| Crystal | Symmetry | Theory | Remark | Total magnetic moment [μB/formula unit] |
|---|---|---|---|---|
| strontium metagermanate | P-1 | r2SCAN meta-GGA | - | 0.00 |
| Ba9Y2Si6O24 | R-3 | r2SCAN+rVV10 | - | 0.00 |
| pyrochlore lutetium dititanate | Fd-3m | DFT (PBEsol) | - | 0.00 |
| α-sodium manganese(III) oxide | C2/m | r2SCAN+U | - | 0.00 |
| Ca6NiGe5 | P2_1/m | DFT (PBEsol) | - | 0.00 |
| T2-MgAl2C2 | P-3m1 | HSE06 hybrid DFT | - | 0.00 |
| SrFeF5 | P2_1/c | r2SCAN+U | - | 0.00 |
| TaFe4Cd | F-43m | HSE06 hybrid DFT | another spin order may be lower | 8.93 |